| compound | space group | method | result |
|---|---|---|---|
| Hf6CN5 | C2/m | DFT-r2SCAN | mean Bader charge (Hf) 2.04 e; mean Bader charge (C) -2.32 e; mean Bader charge (N) -1.99 e |
| Ra$_2$YbTaO$_6$ | Fm$\bar{3}$m, No. 225 | DFT-HSE06 | computed band gap 4.65 eV |
| LiCuSb(100) surface | F$\bar{4}$3m, No. 216 | DFT-r2SCAN | surface energy 0.94 J/m² |
| CsKCoBr$_4$ | P2$_1$/m, No. 11 | r²SCAN+U+rVV10 | Curie Weiss temperature -9.0 K |
| Ca$_5$Ga$_2$As | I4/mcm, No. 140 | DFT-r2SCAN | magnetisation 0.043 T; spin polarisation at Fermi level 28 % |
| Ag(HF$_2$)F$_2$ | Cmcm, No. 63 | r²SCAN+rVV10 | volume 11.9 Å³ per atom |
| V2PdPt | Cmmm | DFT-r2SCAN | net magnetic moment 0.00 μB per atom |
| Co2Si3 | P-4c2 | DFT-r2SCAN | resistivity times mean free path along worst axis 24.2 ×10⁻¹⁶ Ω m²; spin polarisation of current 52 % |